Computed values

CeFe2SiC (space group Cmcm); r2SCAN; unit-cell volume (Z = 4): 284.6 Å³
AuBe5-type UNi5; PBEsol; unit-cell volume: 296.2 Å³; number of formula units Z: 4